Simulation summary

Task: estimate the PBE+D3 result for Ni2B (No. 140).
Answer: volume of the unit cell (12 atoms) 102.4 Å³

Task: estimate the LDA result for Fe5Ge (P-3m1).
Answer: unit cell volume (6 atoms) 64.59 Å³ and volume per atom 10.76 Å³

Q: What does GFN1-xTB (tight binding) give for Nb6W (C2/m)?
A: The unit cell volume is 258.3 Å³ and the number of formula units Z is 2.

Q: What does r²SCAN give for LuPdGe (Imm2)?
A: The unit cell volume is 665.6 Å³ and the number of formula units Z is 12.

Q: What does PBEsol give for BaLi3 (Fm-3m)?
A: The unit-cell volume (16 atoms) is 523.8 Å³.

Task: estimate the MS2 result for C15 LaRu2 (Fd-3m).
Answer: volume of the conventional unit cell 443.3 Å³, number of formula units Z 8 and volume per atom 18.47 Å³

Q: What does revTPSS give for tetragonal TlSe (No. 140)?
A: The unit cell volume (Z = 8) is 450.4 Å³ and the volume per atom is 28.15 Å³.

Task: estimate the PET-OMAD-S (machine-learned potential) result for SnNi2Sc2 (No. 127).
Answer: unit cell volume 164.2 Å³, number of formula units Z 2 and volume per atom 16.42 Å³

Task: estimate the r²SCAN result for Sn2GeSi5 (No. 111).
Answer: unit-cell volume 190.1 Å³, number of formula units Z 1 and volume per atom 23.76 Å³

Q: What does PBEsol give for Pd2ZrHf3 (No. 99)?
A: The unit cell volume is 113.9 Å³, the number of formula units Z is 1 and the volume per atom is 18.99 Å³.

Q: What does r²SCAN give for Zr6B4AsN3 (No. 187)?
A: The unit cell volume is 173.3 Å³, the number of atoms in the cell is 14 and the volume per atom is 12.38 Å³.

Q: What does r²SCAN give for Si3O5(O2) (P1)?
A: The cell volume (Z = 1) is 132.8 Å³ and the volume per atom is 13.28 Å³.

Q: What does SevenNet-l3i5 (machine-learned potential) give for LiSbF6 (No. 225)?
A: The volume of the unit cell is 504.2 Å³ and the number of formula units Z is 4.

Q: What does MACE-MPA-0 (machine-learned potential) give for CoTi2Te4 (C2/m)?
A: The cell volume (14 atoms) is 313.6 Å³.

Q: What does r²SCAN give for Pt6ScU (No. 123)?
A: The volume of the conventional unit cell is 134.3 Å³ and the number of atoms in the cell is 8.

Q: What does r²SCAN give for YbNaSe2 (No. 194)?
A: The unit cell volume (Z = 2) is 199.9 Å³.